Task: estimate the r²SCAN+rVV10 result for TiNb2Se6 (C2/m).
Answer: CIE L* 64, a* coordinate in CIELAB color space 10, colour coordinate b* 12 and C* value in CIELAB color space 16

Task: estimate the r2SCAN meta-GGA result for NaKTeF6 (P312).
Answer: nearest-neighbour Te–F distance 2.08 Å, nearest-neighbour Na–F distance 2.30 Å and nearest-neighbour K–F distance 2.68 Å

Q: What does r²SCAN with HSE06 band edges give for S on the Zn site (S_Zn) in ZnCdS2 (P-4m2) (in the growth that favours it most)?
A: The defect formation energy ΔHD,q (q = +3, EF = EV) is 1.71 eV, the defect formation energy ΔHD,q (q = +2, EF = EV) is 1.27 eV, the defect formation energy ΔHD,q (q = +1, EF = EV) is 1.36 eV, the defect formation energy ΔHD,q (q = 0, EF = EV) is 2.05 eV, the defect formation energy ΔHD,q (q = -1, EF = EV) is 3.82 eV and the defect formation energy ΔHD,q (q = -2, EF = EV) is 5.65 eV.

Task: estimate the r²SCAN+rVV10 result for KAgCdS2 (P2/c).
Answer: conduction-band effective mass 10° off the bc-plane normal 0.32 m0, electron effective mass along a direction 10° from [001] 0.45 m0 and electron effective mass along [010] 1.1 m0

Task: estimate the r²SCAN+rVV10 result for a (103) slab of SnMgCu2Te4 (I-4) (terminated by Te over Mg, from the bulk band edges).
Answer: surface ionization potential (IP) 4.73 eV

Task: estimate the r²SCAN+U result for Mo2FeNaO8 (C2/c).
Answer: shear elastic modulus 21.2 GPa, elastic modulus 53.8 GPa, Poisson's ratio σ 0.27, ρ 3.73 g cm⁻³, bulk modulus under hydrostatic loading 33.5 GPa and elastic anisotropy index Aᵁ 1.1

Task: estimate the HSE06 hybrid DFT result for Y4AsP2Se (P2/m).
Answer: bulk elastic modulus 87 GPa

Q: What does r2SCAN meta-GGA give for RbSbB2O6 (Pmn21)?
A: The energy above the convex hull is 25 meV/atom, the cohesive energy of the solid is 5.46 eV per atom, the ρ is 4.04 g cm⁻³ and the formation energy per atom including spin-orbit coupling is -2.179 eV per atom.

Q: What does r²SCAN+rVV10 give for PtTe (R-3m)?
A: The energy barrier for interlayer sliding is 12.51 meV Å⁻² and the interlayer slip barrier (harder-to-shear interface if there are two) is 12.51 meV Å⁻².

Q: What does PBEsol with spin–orbit coupling give for Ga2Pt2ScY (P-3m1)?
A: The SC gap is 0.20 meV, the relative width of the superconducting gap distribution is 30 %, the London penetration depth λL is 53 nm, the coherence length ξ is 380 nm, the γ (with electron-phonon mass enhancement) is 10 mJ/(K² mol of formula units) and the N_↑(EF) + N_↓(EF) is 0.46 per eV per atom.

Q: What does HSE06 with spin–orbit coupling give for electrons in Ca2Al2O5 (Ima2)?
A: The peak τ-scaled power factor σS²/τ at 300 K is 2.8 ×10¹⁰ W/(m K² s), the peak τ-scaled power factor σS²/τ at 600 K is 7.6 ×10¹⁰ W/(m K² s) and the peak τ-scaled power factor σS²/τ at 900 K is 13 ×10¹⁰ W/(m K² s).

Q: What does r2SCAN meta-GGA give for PtRh6Fe (P4/mmm)?
A: The formation energy per atom is -0.05 eV per atom.

Q: What does r2SCAN meta-GGA give for a (10-10) slab of SnZnY (P6_3/mmc) (terminated by 0.5 Y (out of 2 Y) over Zn (out of ZnSn), Sn (out of ZnSn), 1.5 Y (out of 2 Y) and ZnSn)?
A: The surface energy per unit area is 1.40 J m-2.

Q: What does B3LYP give for matlockite-type SrClF (P4/nmm)?
A: The bulk elastic modulus is 48 GPa.
Experimentally, it has a bulk modulus of 61 GPa.

Q: What does r2SCAN meta-GGA give for Pt6PdMg (P4/mmm)?
A: The Pd 4d electron count per atom (filled states) is 9.3, the occupied Pd 4d band centre relative to EF is -2.70 eV, the Pt 5d electron count per atom (filled states) is 9.0 and the occupied Pt 5d band centre relative to EF is -3.33 eV.

Q: What does r2SCAN meta-GGA give for NiTi2Hf (P4/mmm)?
A: The ρ × λ (worst axis) is 13.5 ×10⁻¹⁶ Ω m².